| crystal | symmetry | theory | spin magnetic moment of Co [μB] |
|---|---|---|---|
| Co₃YB₂ | P6/mmm | B3LYP | 0.96 |